Computed values

Compound & Space group & Method & Remark & Result \\
\hline
Si₂TeS₃ & Cm & LDA & - & unit cell volume 310.0 Å³; number of formula units Z 2; volume per atom 25.83 Å³ \\
LaNa₂SbS₄ & P2/m & PBEsol & - & conventional cell volume 189.0 Å³; number of formula units Z 1; volume per atom 23.63 Å³ \\
Na₂OHI & P2₁/m & PBE & - & cell volume V 244.2 Å³; number of atoms in the cell 10; volume per atom 24.42 Å³ \\
RuSrNO₂ & P4/mmm & PBE & - & conventional cell volume 62.26 Å³; number of formula units Z 1; volume per atom 12.45 Å³ \\
Mg31NbC48 & Cm & r2SCANh & - & unit-cell volume 1730 Å³; number of formula units Z 2 \\
PtCoW₂ & I4/mmm & MACE-MPA-0 (machine-learned potential) & - & cell volume 114.5 Å³; number of atoms in the cell 8 \\
α-krypton difluoride & - & r2SCAN+rVV10 & - & conventional cell volume (Z = 2) 107.2 Å³; volume per atom 17.87 Å³ \\
ZrBaTe₃ & Pnma & r2SCAN+rVV10 & - & cell volume (Z = 4) 670.4 Å³ \\
C4H12AuN2O6 & C2/c & r2SCAN+D3(BJ) & - & volume of the conventional unit cell 840.3 Å³; number of formula units Z 4 \\
MgCaPH & P3m1 & r²SCAN & - & unit cell volume 75.68 Å³; number of atoms in the cell 4; volume per atom 18.92 Å³ \\
CoMo₂ & I4/mcm & r²SCAN & - & unit cell volume (Z = 4) 165.9 Å³; volume per atom 13.83 Å³ \\
NaKTe & F4̄3m & PBEsol & - & volume of the conventional unit cell 459.4 Å³; number of formula units Z 4 \\
IrMoTiO₉ & P4mm & HSE06 & doubtful: the cell isn't fully relaxed & cell volume 176.2 Å³; number of atoms in the cell 12; volume per atom 14.68 Å³ \\
Hg₃Ta & P6̄m2 & HSE06 & - & volume of the conventional unit cell 81.76 Å³; number of formula units Z 1 \\
Zr₂SeS & Imma & vdW-DF3-opt1 & - & unit cell volume 299.9 Å³; number of formula units Z 4 \\
SnAg₆Sb & Pmm2 & r²SCAN & - & unit cell volume 153.1 Å³; number of formula units Z 1 \\